First-principles data

In the lab, Mg3Sb2 (P-3m1) shows a density of 4.088 g/cm³ (298 K) and a formation enthalpy of -71.7 kcal/mol (298 K). r2SCAN+rVV10 predicts that beta-Mg₃Sb₂ has a hull distance of 0.0 meV atom⁻¹, a cohesive energy of 2.70 eV/atom, a crystal density of 3.60 g cm⁻³ and a formation energy per atom including spin-orbit coupling of -0.492 eV/atom. r2SCAN+rVV10 gives In₃Y₂LaTe₆ (C2/m) (calculated at 300 K) a κ_L ∥ a (within one 100 nm grain) of 0.92 W/(m·K), a lattice contribution to the thermal conductivity along b within one grain of size 100 nm of 0.85 W/(m·K) and a κ_L along c in a single 100 nm grain of 0.70 W/(m·K). r2SCAN+U gives VCs₂F₅ (Pnma) a crystal density of 4.57 g cm⁻³ and a signed distance to the hull of all other phases (positive above) of 6 meV atom⁻¹. r2SCAN, from the optical spectrum predicts that CuLi₃S₈ (C2/m) has a conduction-electron plasma energy of 2.84 eV. HSE06 + SOC gives holes in CaSi₇N₁₀ (Pc) an absolute Seebeck coefficient S(T = 900 K) at doping level N = 1e+18 cm⁻³ of 801 μV K⁻¹, an absolute Seebeck coefficient S(T = 900 K) at doping level N = 1e+19 cm⁻³ of 603 μV K⁻¹, an absolute Seebeck coefficient S(T = 900 K) at doping level N = 1e+20 cm⁻³ of 404 μV K⁻¹ and an absolute Seebeck coefficient S(T = 900 K) at doping level N = 1e+21 cm⁻³ of 210 μV K⁻¹. HSE06 predicts that InOCl (Pmmn) has a calculated E_gap of 4.01 eV. r2SCAN predicts that Zn₅Pd₂Mg₅ (Immm) has a zz component of the Pd electric-field-gradient tensor in its principal axis system of 0.77 ×10²¹ V/m², a η of the EFG at Pd of 0.53, a Pd NQCC (absolute value) of 12.3 MHz and a position of the highest-frequency peak in the palladium NQR spectrum of 3.51 MHz. r2SCAN+rVV10 shifted to the HSE06 gap gives AuO₂F (C222₁) a calculated absorption threshold measured from the band-gap energy of 0.39 eV, a direct absorption edge (α = 10 μm⁻¹) of 2.38 eV, a direct absorption coefficient at 589 nm of 0.00 per μm and a limiting efficiency of a 0.5-micrometre-thick solar cell based on the direct absorption spectrum of 13.6 %.